| formula | space group | system | functional | remark | result | measured |
|---|---|---|---|---|---|---|
| alpha-SnO | P4/nmm | Sn-site Cd, substitution level 1/16 | rVV10 | - | density of states within about 0.4 eV of the Fermi level 0.050 states/eV per atom | - |
| monoclinic Pd7Cu3 | C2/m | - | PBEsol | - | density of states within about 0.4 eV of the Fermi level 1.042 states/eV per atom | - |
| IrSn | Pm-3m | - | MS-B86bl | - | density of states within about 0.4 eV of the Fermi level 0.869 states/eV per atom | - |
| AgCuNiSn | Ama2 | Pd substituting for Cu, 1 in 8 | HSE12s | - | density of states within about 0.4 eV of the Fermi level 0.302 states/eV per atom | - |
| Ta2W | P4/mmm | - | PBEsol | - | density of states within about 0.4 eV of the Fermi level 0.921 states/eV per atom | - |
| γ-TiAl | P4/mmm | Ti-site Sb, substitution level 1/16 | PBEsol | - | density of states within about 0.4 eV of the Fermi level 0.813 states/eV per atom | - |
| hexagonal Ti3GaN2 | P63/mmc | at 7.5 GPa | HISS | - | density of states within about 0.4 eV of the Fermi level 0.360 states/eV per atom | - |
| trigonal Hf3Zr4TaN8 | P3m1 | N-site O (site 3 of 8), 12.5% O doping | r2SCAN | - | density of states within about 0.4 eV of the Fermi level 0.298 states/eV per atom | - |
| cubic MnAl | Pm-3m | moments aligned ↑↑↓↓ | PBEsol+SOC | - | density of states within about 0.4 eV of the Fermi level 1.047 states/eV per atom; largest spin moment on one atom 1.812 μB; largest orbital moment on one atom, in size 0.023 μB; energy relative to the parallel start 86.73 meV per Mn atom | MnAl (τ, P4/mmm): ordered moment = 1.94 μB (for Mn) |
| rhombohedral In4Ga3N6Sb | R3m | - | PBEsol | - | density of states within about 0.4 eV of the Fermi level 0.116 states/eV per atom | - |
| tetragonal TiVC | I-4m2 | - | MS1 | - | density of states within about 0.4 eV of the Fermi level 0.578 states/eV per atom | - |
| monoclinic Hf2ZrNi4Si4 | C2/m | - | BEEF-vdW | - | density of states within about 0.4 eV of the Fermi level 0.381 states/eV per atom | - |
| tetragonal MgCu2SnSe4 | P-42m | Se-site I, 12.5% I doping | optPBE-vdW | - | density of states within about 0.4 eV of the Fermi level 0.197 states/eV per atom | - |
| hexagonal Na3LiAl4C4 | P-6m2 | - | MS2 | - | density of states within about 0.4 eV of the Fermi level 0.054 states/eV per atom | - |
| cubic MgPd2Ga | Fm-3m | - | LDA | - | density of states within about 0.4 eV of the Fermi level 0.400 states/eV per atom | - |
| WV2Re2Al | Pm | 2 + 2 superlattice | HISS+SOC | - | density of states within about 0.4 eV of the Fermi level 0.349 states/eV per atom | - |
| cubic CaCu3Ir4O12 | Im-3 | Cu-site Ni, substitution level 1/6 | PBEsol | - | density of states within about 0.4 eV of the Fermi level 0.680 states/eV per atom | - |
| tetragonal PbZnSbF | P4/nmm | - | HSE06 | - | density of states within about 0.4 eV of the Fermi level 0.105 states/eV per atom | - |
| HfWN2 | P-6 | -0.8% biaxial strain in the (10-10) plane | PBEsol | - | density of states within about 0.4 eV of the Fermi level 0.157 states/eV per atom; energy relative to the unstrained cell 2.857 meV/atom; mean in-plane stress, positive in tension -4.960 GPa | - |
| trigonal Rh2Pt7 | P-31m | Pt-site Ni (next to 6 Pt and 6 Rh), substitution level 1/21 | r2SCAN | doubtful | density of states within about 0.4 eV of the Fermi level 1.249 states/eV per atom; net spin moment of the cell 13.45 μB | - |
| V3S2 | - | vanadium-site Ti (13-fold site) in a sheet, 16.7% Ti doping | PBEsol | - | density of states within about 0.4 eV of the Fermi level 0.683 states/eV per atom | - |
| tetragonal MgNiSi | P4/nmm | - | HSE06 | - | density of states within about 0.4 eV of the Fermi level 0.377 states/eV per atom | - |
| rock salt TaC | - | - | HSE06 | - | density of states within about 0.4 eV of the Fermi level 0.260 states/eV per atom; shear modulus (Hill average) 246.8 GPa; Young's modulus (Hill average) 600.4 GPa; elastic constant C11 796.1 GPa; elastic constant C12 130.9 GPa; elastic constant C44 201.9 GPa | shear modulus = 220 GPa (B1, 300 K), Young's modulus = 560 GPa, C11 = 550 GPa (B1, single crystal, neutron data), C12 = 150 GPa (B1, single crystal, neutron data), C44 = 153 GPa (B1, single crystal, ultrasonics) |
| triclinic InPd4BiSb2 | P1 | - | r2SCAN | - | density of states within about 0.4 eV of the Fermi level 0.418 states/eV per atom; energy relative to the Imm2 order -8.078 meV/atom | - |
| trigonal HfTa5C6 | P-3m1 | neutral Ta-site vacancy (site 2 of 3), supercell size: 48 atoms | HSE06 | - | density of states within about 0.4 eV of the Fermi level 0.235 states/eV per atom | - |
| monoclinic Hf4ZrTi3O4 | Cm | - | PBEsol | - | density of states within about 0.4 eV of the Fermi level 0.378 states/eV per atom; energy of mixing from HfTiO and HfZrO in the P2/m structure 13.03 meV/atom | - |
| Nb2MoRu4Ag | P4/mmm | - | LDA | - | density of states within about 0.4 eV of the Fermi level 0.827 states/eV per atom | - |
| tetragonal SrRuZnP | P4/nmm | neutral Zn-site vacancy, supercell size: 32 atoms | HSEsol | - | density of states within about 0.4 eV of the Fermi level 0.361 states/eV per atom | - |
| rhombohedral FeCo3Ni | R3m | Fe-site Ru, substitution level 1/7 | PBEsol | - | density of states within about 0.4 eV of the Fermi level 1.246 states/eV per atom; spin polarisation near the Fermi level -37.99 %; net spin moment of the cell 51.1 μB; largest spin moment on one atom 2.179 μB | - |
| monoclinic ordered ZrS1.25Te0.75 | Pm | in the Pt4S5Te3 lattice | MS-PBEl | doubtful: a control may not isolate what it is meant to, or may not be quite as described | density of states within about 0.4 eV of the Fermi level 0.220 states/eV per atom | - |
| tetragonal Sr2MgIr4Sb3 | P-4m2 | - | r2SCAN+SOC | - | density of states within about 0.4 eV of the Fermi level 0.482 states/eV per atom | - |
| Cu2CoSiO5 | C2/m | Fe substituting for Co, 1 in 4 | PBEsol | doubtful: the moment doesn't fit the electron count, so bands are partly filled on this k-mesh | density of states within about 0.4 eV of the Fermi level 0.448 states/eV per atom; spin polarisation near the Fermi level -37.03 %; net spin moment of the cell 13.75 μB; largest spin moment on one atom 3.603 μB | - |